Simulation summary

At the r2SCAN level, La<sub>2</sub>MnIr<sub>3</sub>Ge<sub>4</sub> in P-4m2, no. 115 shows a field gradient Vzz (La) of 5.32 ×10²¹ V/m², a field gradient's asymmetry (La) of 0.14, a quadrupole coupling size (La) of 26.5 MHz, a highest NQR line (La) of 5.67 MHz and a field gradient's asymmetry (Mn) of 0.95.
At the r2SCAN level, HfAg<sub>4</sub> in I4/m, no. 87 shows a field gradient Vzz (Hf) of -11.6 ×10²¹ V/m², a field gradient's asymmetry (Hf) of 0.00, a quadrupole coupling size (Hf) of 948 MHz, a highest NQR line (Hf) of 203 MHz, a field gradient Vzz (Ag) of -3.08 ×10²¹ V/m² and a field gradient's asymmetry (Ag) of 0.40.
According to r2SCAN, YPd2Ge in Pnma has a field gradient Vzz (Y) of -3.77 ×10²¹ V/m², a field gradient's asymmetry (Y) of 0.98, a field gradient Vzz (Pd) of -5.53 ×10²¹ V/m², a field gradient's asymmetry (Pd) of 0.51, a quadrupole coupling size (Pd) of 88.2 MHz and a highest NQR line (Pd) of 25.3 MHz.
According to r2SCAN+U, Sr<sub>2</sub>ZrVO<sub>6</sub> in P-1, no. 2 has a field gradient Vzz (Sr) of -3.21 ×10²¹ V/m², a field gradient's asymmetry (Sr) of 0.56, a quadrupole coupling size (Sr) of 23.7 MHz, a highest NQR line (Sr) of 3.84 MHz, a field gradient Vzz (Zr) of 3.96 ×10²¹ V/m² and a field gradient's asymmetry (Zr) of 0.25.
At the r2SCAN level, NiPd<sub>3</sub>Sn<sub>2</sub> in Ibam, no. 72 shows a field gradient Vzz (Ni) of 2.41 ×10²¹ V/m², a field gradient's asymmetry (Ni) of 0.81, a quadrupole coupling size (Ni) of 9.43 MHz, a highest NQR line (Ni) of 5.20 MHz, a field gradient Vzz (Sn) of -7.56 ×10²¹ V/m² and a field gradient's asymmetry (Sn) of 0.11.
At the r2SCAN level, CaEuAl<sub>3</sub>O<sub>7</sub> in P2<sub>1</sub>, no. 4 shows a field gradient Vzz (Ca) of -4.03 ×10²¹ V/m², a field gradient's asymmetry (Ca) of 0.27, a quadrupole coupling size (Ca) of 3.97 MHz and a highest NQR line (Ca) of 0.845 MHz.
At the r2SCAN+U+rVV10 level, ScCrO<sub>2</sub>Cl<sub>2</sub> in Pmm2, no. 25 shows a field gradient Vzz (Sc) of -2.36 ×10²¹ V/m², a field gradient's asymmetry (Sc) of 0.32, a quadrupole coupling size (Sc) of 12.6 MHz, a highest NQR line (Sc) of 2.67 MHz, a field gradient Vzz (Cr) of -2.36 ×10²¹ V/m² and a field gradient's asymmetry (Cr) of 0.43.
At the r2SCAN level, Sc<sub>2</sub>HfAs<sub>2</sub> in P4/mbm, no. 127 shows a field gradient Vzz (Sc) of 1.02 ×10²¹ V/m², a field gradient's asymmetry (Sc) of 0.16, a quadrupole coupling size (Sc) of 5.45 MHz, a highest NQR line (Sc) of 1.16 MHz, a field gradient Vzz (Hf) of -9.19 ×10²¹ V/m² and a field gradient's asymmetry (Hf) of 0.00.
At the r2SCAN level, Sr<sub>3</sub>Al<sub>3</sub>Si<sub>2</sub> in Cmcm, no. 63 shows a field gradient Vzz (Si) of 1.18 ×10²¹ V/m² and a field gradient's asymmetry (Si) of 0.67.
According to r2SCAN+U, Ba<sub>2</sub>CrO<sub>4</sub> in Pnma, no. 62 has a field gradient Vzz (Cr) of 1.27 ×10²¹ V/m², a field gradient's asymmetry (Cr) of 0.08, a quadrupole coupling size (Cr) of 4.59 MHz and a highest NQR line (Cr) of 2.30 MHz.
At the r2SCAN level, AgZnSb in Aem2 shows a field gradient Vzz (Sb) of -5.67 ×10²¹ V/m², a field gradient's asymmetry (Sb) of 0.49, a quadrupole coupling size (Sb) of 74.5 MHz and a highest NQR line (Sb) of 21.4 MHz.
According to r2SCAN, ScMnGa<sub>2</sub> in Cmcm, no. 63 has a field gradient Vzz (Sc) of 0.31 ×10²¹ V/m², a field gradient's asymmetry (Sc) of 0.16, a quadrupole coupling size (Sc) of 1.64 MHz, a highest NQR line (Sc) of 0.350 MHz, a field gradient Vzz (Mn) of -2.24 ×10²¹ V/m² and a field gradient's asymmetry (Mn) of 0.91.
At the r2SCAN level, NiRh3Ge4 in Pm shows a field gradient Vzz (Ni) of 1.66 ×10²¹ V/m², a field gradient's asymmetry (Ni) of 0.71, a quadrupole coupling size (Ni) of 6.50 MHz and a highest NQR line (Ni) of 3.51 MHz.
According to r2SCAN, Mg<sub>2</sub>RhSi<sub>3</sub> in P6<sub>3</sub>/mmc, no. 194 has a field gradient Vzz (Rh) of 7.38 ×10²¹ V/m², a field gradient's asymmetry (Rh) of 0.00, a field gradient Vzz (Si) of -3.87 ×10²¹ V/m² and a field gradient's asymmetry (Si) of 0.64.
According to r2SCAN+rVV10, Zr<sub>2</sub>At<sub>3</sub>Br<sub>3</sub> in P-62m, no. 189 has a field gradient Vzz (Zr) of -11.8 ×10²¹ V/m², a field gradient's asymmetry (Zr) of 0.00, a quadrupole coupling size (Zr) of 50.3 MHz, a highest NQR line (Zr) of 15.1 MHz, a field gradient Vzz (At) of 39.7 ×10²¹ V/m² and a field gradient's asymmetry (At) of 0.94.
According to r2SCAN, Sr2Rh4InSb3 in P-4m2 has a field gradient Vzz (Sr) of 1.54 ×10²¹ V/m², a field gradient's asymmetry (Sr) of 0.36, a quadrupole coupling size (Sr) of 11.4 MHz, a highest NQR line (Sr) of 1.88 MHz, a field gradient Vzz (In) of -3.02 ×10²¹ V/m² and a field gradient's asymmetry (In) of 0.00.
According to r2SCAN+U, Cs<sub>4</sub>Ag<sub>3</sub>NpBr<sub>12</sub> in Im-3m, no. 229 has a field gradient Vzz (Np) of 0.00 ×10²¹ V/m².
According to r2SCAN, PbBAsO<sub>5</sub> in P3<sub>1</sub>, no. 144 has a field gradient Vzz (As) of 12.2 ×10²¹ V/m², a field gradient's asymmetry (As) of 0.89, a quadrupole coupling size (As) of 91.5 MHz and a highest NQR line (As) of 51.5 MHz.
At the r2SCAN level, La<sub>21</sub>Mn<sub>8</sub>Sn<sub>7</sub>C<sub>12</sub> in Fm-3m, no. 225 shows a field gradient Vzz (Mn) of 3.17 ×10²¹ V/m², a field gradient's asymmetry (Mn) of 0.00, a quadrupole coupling size (Mn) of 25.3 MHz, a highest NQR line (Mn) of 7.59 MHz, a field gradient Vzz (C) of 1.27 ×10²¹ V/m² and a field gradient's asymmetry (C) of 0.01.
At the r2SCAN+U level, AgNiIrF<sub>6</sub> in P-31c, no. 163 shows a field gradient Vzz (F) of 12.7 ×10²¹ V/m² and a field gradient's asymmetry (F) of 0.91.
According to r2SCAN+U+rVV10, C<sub>5</sub>H<sub>6</sub>MnN<sub>2</sub>O<sub>6</sub> in P2<sub>1</sub>/c, no. 14 has a field gradient Vzz (Mn) of 3.52 ×10²¹ V/m², a field gradient's asymmetry (Mn) of 0.47, a quadrupole coupling size (Mn) of 28.0 MHz and a highest NQR line (Mn) of 8.09 MHz.
At the r2SCAN level, Ba2Ru2As2N in C2/m shows a field gradient Vzz (N) of -1.82 ×10²¹ V/m², a field gradient's asymmetry (N) of 0.88, a quadrupole coupling size (N) of 0.900 MHz and a highest NQR line (N) of 0.874 MHz.
According to r2SCAN, Rb<sub>2</sub>Pt(H<sub>2</sub>O<sub>2</sub>)(CN)<sub>4</sub> in C2/c, no. 15 has a field gradient Vzz (Rb) of 3.16 ×10²¹ V/m², a field gradient's asymmetry (Rb) of 0.25, a quadrupole coupling size (Rb) of 10.2 MHz, a highest NQR line (Rb) of 5.16 MHz, a field gradient Vzz (O) of 28.0 ×10²¹ V/m² and a field gradient's asymmetry (O) of 0.75.
According to r2SCAN+U, CoIn<sub>2</sub>TeO<sub>8</sub> in Cmmm, no. 65 has a field gradient Vzz (Co) of 11.5 ×10²¹ V/m², a field gradient's asymmetry (Co) of 0.65, a quadrupole coupling size (Co) of 116 MHz, a highest NQR line (Co) of 23.8 MHz, a field gradient Vzz (In) of 3.12 ×10²¹ V/m² and a field gradient's asymmetry (In) of 0.38.